Calculated properties

According to r2SCAN meta-GGA, orthorhombic calcium cobalt boride CaCoB14 (Imma) has a total spin moment of 0.00 μB/formula unit. According to r2SCAN+rVV10, Tl2Zn2CrSe4 (C2/m) has a total spin moment of 0.00 μB/formula unit. According to r2SCAN meta-GGA, tetragonal Pu4YCo3 intermetallic (I4/mcm) (remark: doubtful; another spin order may be lower) has a total spin moment of 21.02 μB/formula unit. According to r2SCAN meta-GGA, monoclinic Ni5Pt2 intermetallic (C2/m) has a total spin moment of 4.70 μB/formula unit. According to r2SCAN meta-GGA, tetragonal NbMoPt6 intermetallic (P4/mmm) has a total spin moment of 3.02 μB/formula unit. According to r2SCAN meta-GGA, trigonal cesium lithium aluminum fluoride Cs2LiAlF6 (P-3m1) has a total spin moment of 0.00 μB/formula unit. At the HSE06 hybrid DFT level, tetragonal Hf4VRu intermetallic (P4/mmm) (remark: not the ground state) shows a total spin moment of 3.95 μB/formula unit. At the r2SCAN meta-GGA level, orthorhombic Th3PS2 (Immm) shows a total spin moment of 0.00 μB/formula unit. According to r2SCAN meta-GGA, orthorhombic perovskite lutetium cobaltite has a total spin moment of 0.00 μB/formula unit. At the r2SCAN meta-GGA level, triclinic strontium calcium molybdenum oxide SrCaMoO5 (P-1) shows a total spin moment of 0.00 μB/formula unit. According to r2SCAN+rVV10, monoclinic BaC2O4·H2O (C2/m) has a total spin moment of 0.00 μB/formula unit. According to rVV10, monoclinic chromium monosulfide (remark: in its own antiferromagnetic order) has a total spin moment of 0.00 μB/formula unit. At the r2SCAN meta-GGA level, tetragonal strontium aluminum tungsten oxide Sr4Al6WO16 (I-4) shows a total spin moment of 0.00 μB/formula unit. According to r2SCAN+rVV10, orthorhombic lanthanum indium telluride La3InTe6 (P2_12_12) has a total spin moment of 0.00 μB/formula unit. According to GGA-PBEsol, Cr2MoAu12 (I4/m) (remark: another spin order may be lower) has a total spin moment of 7.85 μB/formula unit. At the HSE06 hybrid DFT level, LiTiSi2O6 (C2/c) shows a total spin moment of 1.0 μB/formula unit. At the r2SCAN meta-GGA level, K2MnIO6 (I4/mmm) shows a total spin moment of 4.0 μB/formula unit. At the PBE0 level, SrClF3 (P-6m2) shows a total spin moment of 0.00 μB/formula unit. At the r2SCAN meta-GGA level, hexagonal CaZnPb intermetallic (P6_3mc) shows a total spin moment of 0.00 μB/formula unit. According to r2SCAN meta-GGA, Cu5AgBe3B (P4mm) has a total spin moment of 0.00 μB/formula unit. At the PBE+U level, monoclinic Sr2CoSbO6 (C2/m) shows a total spin moment of 0.00 μB/formula unit. At the MN15-L level, monoclinic ruthenium tantalum oxide RuTaO4 (P2/c) (remark: another spin order may be lower) shows a total spin moment of 1.00 μB/formula unit. According to r2SCAN meta-GGA, triclinic Tl2(IO3)3 (P-1) has a total spin moment of 0.00 μB/formula unit. At the r2SCAN meta-GGA level, monoclinic lanthanum diarsenide (P2_1/c) shows a total spin moment of 0.00 μB/formula unit.